HSE06 gives Co$_{2}$NiCu$_{3}$Sn$_{6}$ [R$\bar{3}$, rhombohedral] (at p = 12 GPa) an average volume per atom of 16.1 Å^3/atom.
r²SCAN+U gives MgNi$_{2}$AsO$_{6}$ [P1, triclinic] (at 300 kelvin) a cutoff frequency for 50% of the phonon heat transport in 100 nm grains of 118 cm⁻¹ and a cutoff frequency for 90% of the phonon heat transport in 100 nm grains of 243 cm⁻¹.
r²SCAN+rVV10 gives TlMgSbCl$_{6}$ [P312, trigonal] a DOS effective mass m$_{d}$* of the conduction band of 2.2 mₑ, an effective conduction band density of states (300 K) of 8e+19 per cm³, an energy separation between the two lowest conduction bands of 0.17 eV, an effective mass (holes) of 2.1 mₑ, a hole DOS mass m$_{dh}$ of 2.0 mₑ and a N$_{V}$ (300 K) of 6.9e+19 per cm³.
r²SCAN gives ScTi4N5 [Immm] a rigidity modulus of 195 GPa and an elastic modulus of 473 GPa.
r²SCAN gives Mo$_{2}$Pt [C2/m, monoclinic] a CIE L* of 84, a color coordinate a* of 0.00, a CIE b* of 2 and a CIE 1976 a,b chroma of 2.
r²SCAN gives Y$_{2}$Pd$_{3}$Al [P6$_{3}$/mmc, hexagonal] a bare Drude plasma energy of 3.66 eV, a smallest principal Drude plasma energy ħω_p of 2.97 eV, a first (lowest) plasmon energy of 6.70 eV, a quasi-static Q$_{LSPR}$ (−ε$_{1}$/ε$_{2}$) at 633 nm of 0.22, a solar absorptance of an opaque sample of 39 % and a VLT (10 nm film) of 25 %.
r²SCAN with spin–orbit coupling gives p-type carriers in Ba$_{4}$Sn$_{3}$O$_{10}$ [I4/mmm, tetragonal] a Seebeck coefficient (1e+18 cm⁻³ doping, 300 K) of 781 uV/K, a Seebeck coefficient (1e+19 cm⁻³ doping, 300 K) of 583 uV/K, a Seebeck coefficient (1e+20 cm⁻³ doping, 300 K) of 384 uV/K and a Seebeck coefficient (1e+21 cm⁻³ doping, 300 K) of 180 uV/K.
r²SCAN gives the 193Ir Mössbauer spectrum of Mg2RhIrSn4 [Amm2] an isomeric shift of iridium referred to Ir metal of -0.27 mm/s.
r²SCAN predicts that ScNiRu$_{2}$Ga$_{4}$ [R$\bar{3}$m, rhombohedral] has a gallium 4s occupation number per atom of 1.1, an occupied Ga 4s band center relative to the Fermi level of -7.42 eV, a gallium 4p occupation number per atom of 2.1 and an occupied Ga 4p band center relative to the Fermi level of -4.04 eV.
r²SCAN predicts that Sc$_{4}$Rh$_{7}$Ge$_{6}$ [Im$\bar{3}$m, cubic] (remark: without LO-TO splitting) has an ω$_{max}$(Γ) of 276 cm⁻¹.
r²SCAN+U+rVV10 predicts that Mn(N$_{2}$H$_{5}$)Cl$_{3}$·2H$_{2}$O [P2$_{1}$/c, monoclinic] has a net magnetic moment μ of 0.00 μB per atom.
r²SCAN predicts that La2SiO5 [P21/c] has a mass per unit volume of 5.46 g/cm³, an energy above the lowest-energy combination of other phases of -35 meV atom⁻¹ and a cohesive energy (E$_{coh}$) of 6.95 eV per atom.
r²SCAN gives MgPdF$_{5}$ [Cm, monoclinic] a net magnetic moment μ of 0.00 μB per atom.
r²SCAN predicts that NaPdIO$_{6}$ [P312, trigonal] has a calculated min. direct gap (incl. SOC) of 2.10 eV.
r²SCAN with HSE06 band edges gives Re on InAs(110) (remark: this method failed a lab check: a barrier's change between two contacts on one III–V crystal; this method failed a lab check: a barrier's change between two nitrides or other such compounds on Si or Ge) a Schottky barrier Φ$_{n}$ of -0.61 eV and a Schottky barrier Φ$_{p}$ of 0.86 eV.
optB86b-vdW predicts that SrIn2 [P63/mmc] has a mass per unit volume of 6.01 g/cm³, an energy above the lowest-energy combination of other phases of -81 meV atom⁻¹ and a Fermi-level density of states of 0.16 per eV per atom.